Ni3AlSi (C2/m)
functional: r²SCAN
Re ε_r at 633 nm wavelength: -3.5
imaginary part of the dielectric constant at a wavelength of 633 nm: 13

CoSnAs (P2_1/c)
functional: r²SCAN
Re ε_r at 633 nm wavelength: 7.9
imaginary part of the dielectric constant at a wavelength of 633 nm: 28

PrIr2B2 (Fddd)
functional: r²SCAN
Re ε_r at 633 nm wavelength: 8.3
imaginary part of the dielectric constant at a wavelength of 633 nm: 11

BaYAu2Ge2 (P-3m1)
functional: r²SCAN
Re ε_r at 633 nm wavelength: 0.28
imaginary part of the dielectric constant at a wavelength of 633 nm: 20

ScZrCu (I4mm)
functional: r²SCAN
Re ε_r at 633 nm wavelength: -1.0
imaginary part of the dielectric constant at a wavelength of 633 nm: 23

YAu2Sn (P6_3/mmc)
functional: r²SCAN
Re ε_r at 633 nm wavelength: 3.5
imaginary part of the dielectric constant at a wavelength of 633 nm: 22

CaY2Ga2 (P4/mbm)
functional: r²SCAN
Re ε_r at 633 nm wavelength: -8.6
imaginary part of the dielectric constant at a wavelength of 633 nm: 16

Sc8PtGa2 (C2/m)
functional: r²SCAN
Re ε_r at 633 nm wavelength: -4.3
imaginary part of the dielectric constant at a wavelength of 633 nm: 17